Simulation summary

- lanthanum tantalum oxynitride (space group No. 14): r²SCAN highest polar longitudinal frequency 940 cm-1